DFT results

Calculations on Mg3 Nb1 Rh4 (space group Pmmm, #47) with r2SCAN yield a mean atomic volume of 15.2 Å^3/atom.

Calculations on uranium trisilicide (space group Pm-3m, #221) with rev-vdW-DF2 yield a ΔH_f of -0.36 eV per atom. In the lab, it shows a formation enthalpy of -130.5 kJ/mol (cubic, 298 K).

Calculations on positive charge carriers (holes) in C4H7InO5 (space group Cmcm, #63) with r²SCAN + spin-orbit coupling yield a maximum S²σ/τ at 300 K of 5.2 ×10¹⁰ W/(m K² s), a maximum S²σ/τ at 600 K of 6.2 ×10¹⁰ W/(m K² s) and a maximum S²σ/τ at 900 K of 5.8 ×10¹⁰ W/(m K² s).

Calculations on TiSeTe (space group P21/m) with HSE03 yield a calculated E_g of 0.00 eV.

With vdW-DF2, we obtain for the (10-10) surface of Ag1 Cu2 Ga1 Sc4 (space group R-3m, #166) (6.7 Å thick) an electron work function of 3.02 eV.

Calculations on Co7 H1 (space group R-3m, #166) (double counting: fixed, kelvin: 600) with PBEsol+DMFT at 600 K with a fixed double counting yield a magnetic-ion contribution to the states at the poorer edge of the DMFT gap (0 if there is no gap or a wide band sets it) of 0.00 %.

Calculations on Mn4Al3Zn (space group Im-3m) with PBEsol (remark: doubtful: the cell and its end members may not have kept one structure) yield a ΔH_mix relative to MnAl (Pm-3m) and MnZn (Pm-3m) of 5.343 meV per atom.

Calculations on F4 Ga1 H7 N2 (space group C2/m, #12) with r²SCAN+rVV10 yield a distance between the nearest nitrogen and hydrogen atoms of 1.01 Å, a distance between the nearest gallium and fluorine atoms of 1.86 Å and a distance between the nearest hydrogen and fluorine atoms of 1.87 Å.

Calculations on ordered Ga0.4Al0.6As0.2Sb0.8 (space group Cm, #8) (-1% uniaxial strain parallel to [010]) with PBEsol yield an electron band mass of 0.05 m₀.

Calculations on free carriers (electrons) in Ge2 Na2 S6 Zn1 (space group Cc, #9) with r²SCAN + spin-orbit coupling yield a thermoelectric power (TEP) at 600 K with doping of 1e+18 per cubic centimetre of -616 μV/K, a thermoelectric power (TEP) at 600 K with doping of 1e+19 per cubic centimetre of -418 μV/K, a thermoelectric power (TEP) at 600 K with doping of 1e+20 per cubic centimetre of -223 μV/K and a thermoelectric power (TEP) at 600 K with doping of 1e+21 per cubic centimetre of -48 μV/K.

With r2SCAN, we obtain for Ba3Dy4O9 (space group R32) a valence-band separation E_v1 − E_v2 of 0.02 eV.

With r²SCAN+rVV10, we obtain for technetium tetrachloride (space group Pbca, #61) a first-order pressure coefficient of the electronic gap of -80.3 meV/GPa, a calculated band gap volume deformation potential of 1.22 eV, a calculated slope of the minimum direct gap vs. ln(V/V_0) of 1.22 eV, a logarithmic volume derivative of the magnetic moment of 0.09 and a bulk modulus of 15.2 GPa.

With r2SCAN, we obtain for a neutral missing antimony atom (V_Sb) in Ga3 Ge2 O14 Sb1 Sr3 (space group P321, #150) (Sb-rich growth conditions) a defect formation energy of 11.32 eV.

With r2SCAN, we obtain for ZnRuSbO6 (space group P42nm) a first-order pressure coefficient of the electronic gap of -5.4 meV/GPa, a calculated band gap volume deformation potential of 1.07 eV, a calculated slope of the minimum direct gap vs. ln(V/V_0) of 1.07 eV, a logarithmic volume derivative of the magnetic moment of 0.24 and a bulk modulus of 197 GPa.

Calculations on an arsenic-on-tellurium substitution (As_Te) (site 2 of 5) in ordered Cd0.6Hg0.4Te (space group Cm, #8) (1 in every 15 substituted) with PBEsol (remark: doubtful) yield a substitutional energy of 1.12 eV.

Calculations on Ca2 Fe7 O11 (space group C2/m, #12) with r²SCAN+U yield an occupation n_3d per Fe atom of 5.9, an occupied Fe 3d band center relative to the valence band maximum of -5.75 eV, an occupation n_2p per O atom of 5.2 and an occupied O 2p band center relative to the valence band maximum of -4.44 eV.

Calculations on Ag1 Cl6 Zr1 (space group C2/m, #12) with r²SCAN+rVV10 yield a mean atomic volume of 25.4 Å^3/atom.

With r2SCAN, we obtain for PdSeO3 (space group Pnma) a hull distance of 20 meV per atom, an E_coh of 3.69 eV per atom and a theoretical density of 5.58 g/cm³.

With r2SCAN, we obtain for Cu1 Mn2 Pd1 Sb2 (space group R3m, #160) a Mn spin moment magnitude (with SOC) of 4.24 Bohr magnetons and a total spin magnetic moment with spin-orbit coupling of 9.05 μB per formula unit.

Calculations on Ba4TeSI2 (space group P2/m) with PBEsol yield a DOS within ~0.4 eV of E_F of 0.455 states/eV per atom.

With r2SCAN, we obtain for the (001) surface of Ag4 Au3 (space group C2/m, #12) (12.5 Å thick) a mean nearest-neighbor separation of 2.792 Å, a film thickness (nucleus to nucleus) of 11.01 Å and a min. internuclear distance of 2.724 Å.

With r2SCAN, we obtain for InGa (space group P21/m) a C_abs/V of a small sphere in water (400–700 nm) of 4.8 μm²/μm³ and a C_abs/V of a small sphere in water (700–1350 nm) of 1.5 μm²/μm³.

Calculations on Fe1 Ru1 Sc1 Ta1 (space group P4mm, #99) with r2SCAN yield a ΔH_f of -0.35 eV per atom.

With r2SCAN, we obtain for BaRu2As2 (space group P4/nmm) a bulk modulus B of 88 GPa.